Computed values

| compound | symmetry | system | functional | result |
|---|---|---|---|---|
| Cu2AgK3F9 | P-1 | - | r2SCAN+U | nearest-neighbour bond length d(Cu–F) 1.86 Å; nearest-neighbour bond length d(Ag–F) 2.10 Å; nearest-neighbour bond length d(K–F) 2.76 Å |
| CuAu-I AlGaAs2 | - | H at an interstitial site | HSE | (+/-) charge transition level above the VBM 0.90 eV; (+/-) charge transition level below the CBM 0.94 eV |
| CuLaSrS3 | Pnma | temp. 300 K | r²SCAN | lattice thermal conductivity (κl) along [100] 2.1 W m⁻¹ K⁻¹; b-direction phonon thermal conductivity kph 2.8 W m⁻¹ K⁻¹; phonon thermal conductivity parallel to c 2.0 W m⁻¹ K⁻¹ |
| HfY2LaN4 | P2/m | - | r²SCAN | T_vis of a 10 nm film 79 %; hyperbolic window width 0.00 eV; average interband dielectric loss factor ε″ over the 800–2500 nm band 0.86 |